Calculated properties

| Compound | Symmetry | Functional | Result |
|---|---|---|---|
| YGe2TaO8 | I-4 | r2SCAN+D3(BJ)-ATM | unit cell volume (24 atoms) 252.5 Å³ |
| PtTe2 | Pnnm | HSE06 hybrid DFT | unit cell volume (Z = 2) 153.5 Å³ |